DFT results

- ThIrSi3 (I4mm, #107): PBEsol + SOC superconducting pairing gap 0.12 meV, London length λ_L 65 nm, coherence length ξ 590 nm, renormalized Sommerfeld coefficient γ_0(1 + λ_ep) 6.5 mJ/(K² mol of formula units), D(E_F) including both spins 0.38 per eV per atom, plasma frequency 3.7 eV
- Gd6FeCl10 (P-1, #2): HSE06 hybrid DFT theoretical E_g 0.99 eV
- La3Y2Si5 (Amm2): r2SCAN meta-GGA enthalpy of formation -0.84 eV per atom
- Sr2DyPuO6 (P21/c, #14): r2SCAN+U Dy 5d orbital occupancy per atom 1.3, dysprosium 5d band centre (filled states only, valence band top at zero) -2.57 eV, Pu 6d orbital occupancy per atom 1.6, plutonium 6d band centre (filled states only, valence band top at zero) -2.98 eV, Pu 5f orbital occupancy per atom 4.6, plutonium 5f band centre (filled states only, valence band top at zero) -1.47 eV
- Cs2NaCeCl6 (Fm-3m): r2SCAN+U net magnetization 0.10 Bohr magnetons per atom
- CoAl4 (Cmmm, #65): r2SCAN meta-GGA elastic constant C44 90.5 GPa, elastic constant C55 60.7 GPa, elastic constant C66 93.6 GPa
- Cu3Mo2O10 (P21/c, #14): r2SCAN meta-GGA (remark: has imaginary modes; may be too low, without LO-TO splitting) frequency of the highest phonon mode 983 cm⁻¹
- LaMnSbO (P4/nmm, #129), absolute temperature 600 K: r2SCAN meta-GGA κ-weighted median phonon group velocity for transport along the most conductive direction 1.6 km s⁻¹, median τ_ph (heat carriers, highest-κ direction) 6.1 ps
- Y6P5 (C2/m, #12): r2SCAN+rVV10 volume 24.3 Å3/atom
- monoclinic zinc diarsenide, (110) surface plane, top layer 2 Zn, then As, from the bulk band edges: HSE06 hybrid DFT E_vac − E_CBM 3.78 eV
- LaScSi4 (Pbam): r2SCAN meta-GGA bare Drude plasma energy 2.98 eV, lowest bare plasma energy over all polarisations 2.32 eV, position of the lowest plasmon resonance 14.98 eV, plasmonic FOM (−Re ε/Im ε) at 633 nm 0.33, solar absorptivity of the opaque material 36 %, daylight transmission at 10 nm thickness 22 %
- Ca3WO6(010) [P21/c]/SiGe(110) [F-43m] interface: r2SCAN+rVV10 W_sep 1.77 J m⁻², minimum interfacial distance 1.70 Å, interface dipole potential step ΔV -1.91 eV
- amorphous Si0.58Mg0.42O1.58: r2SCAN meta-GGA (remark: a learned potential made the glass) static relative permittivity ε_r 6.233
- SrHfSi3O9 (P-6c2), Al on Hf's site: HSE06 hybrid DFT (remark: further charges may be stable) transition level ε(-/0) measured from the VBM 0.89 eV, transition level ε(-/0) measured down from the CBM 5.66 eV
- Fe2IrB (Cmcm): r2SCAN meta-GGA bare Drude plasma energy 4.37 eV, lowest bare plasma energy over all polarisations 4.24 eV, plasmonic FOM (−Re ε/Im ε) at 633 nm 0.01, solar absorptivity of the opaque material 38 %, daylight transmission at 10 nm thickness 18 %, width of the hyperbolic region 0.00 eV
- LiNbF6 (R-3): HSE06 hybrid DFT theoretical E_g 7.61 eV
- Tl2(OH)Cl (P21/m, #11): r2SCAN+rVV10 volume 20.7 Å3/atom
- ordered Ba0.5Sr2.5SiO5 (Fmm2, #42), -3.6% equibiaxial strain in (001), other strain components zero: DFT (PBEsol) static relative permittivity 16.7
- Mo2O5 (molybdenum pentoxide) (I-4, #82): r2SCAN meta-GGA calculated density 4.94 g/cm³, E_hull (compound itself excluded from the hull) 35 meV per atom, E_coh per atom 5.72 eV per atom, N(E_F) 0.24 per eV per atom
- Sr2VN3 (C2/c, #15), nickel dopant on a vanadium site (Ni_V), optimal growth conditions for forming the defect: r2SCAN with HSE06 band edges (remark: further charges may be stable) formation energy at the VBM for charge state +2 0.65 eV, formation energy at the VBM for charge state +1 1.28 eV, formation energy at the VBM for charge state -1 4.28 eV, formation energy at the VBM for charge state -2 5.84 eV, formation energy at the VBM for charge state -3 8.40 eV
- ordered AgIn0.5Al0.5Te2 (I-4, #82): r2SCAN+rVV10 rms vibrational amplitude of silver in the c direction at 298 K 0.178 Å, rms thermal displacement of Ag atoms normal to the c axis at 298 K 0.179 Å, rms vibrational amplitude of indium in the c direction at 298 K 0.128 Å, rms thermal displacement of In atoms normal to the c axis at 298 K 0.135 Å, rms vibrational amplitude of aluminum in the c direction at 298 K 0.120 Å, rms thermal displacement of Al atoms normal to the c axis at 298 K 0.125 Å
- ZrSi2 (zirconium disilicide) (P6222, #180): r2SCAN meta-GGA average QTAIM charge of Zr 1.38 e, average QTAIM charge of Si -0.69 e
- YScS2Br2 (Pmm2, #25): r2SCAN+rVV10 volume 27.3 Å3/atom
- KFe2OF5 (P4/mmm, #123): r2SCAN+U rigidity modulus 52 GPa, elastic modulus 134 GPa